Computed values

We ran HSE06 on a cadmium interstitial (Cdᵢ) in BeCd₃Te₄ (I4̄2m) (remark: further charges may be stable) and found that its (2+/+) charge transition level above the VBM is 1.16 eV, its (2+/+) charge transition level below the CBM is 0.90 eV, its (+/0) charge transition level above the VBM is 1.36 eV and its (+/0) charge transition level below the CBM is 0.71 eV.
We ran PBE0 on Sr on Hf's site next to W on Hf's site in HfZrO4 (Pc) (an ordered alloy) (remark: the host may rearrange around Sr_Hf–W_Hf(+2)) and found that its (2+/0) charge transition level above the VBM is 1.36 eV.
We ran r2SCAN+rVV10 with HSE06 band edges on selenium at the arsenic position (Se_As) in As₄Si₂Sr₃ (C2/c) (on the 8f position with (x, y, z) = (0.24, 0.43, 0.25)) and found that its (+/0) charge transition level above the VBM is 1.47 eV and its (+/0) charge transition level below the CBM is 0.03 eV.
We ran r²SCAN on phosphorus at the oxygen position (P_O) in non-crystalline indium-gallium-zinc-oxygen (14.3 at.% In, 14.3 at.% Ga, 14.3 at.% Zn and 57.1 at.% O) (average over sites) (remark: the same calculation in HSE06 failed its lab check; a learned potential made the glass) and found that its (+/0) charge transition level above the VBM is 2.26 eV, its (0/−) charge transition level above the VBM is 1.12 eV and its (+/−) charge transition level above the VBM is 1.69 eV.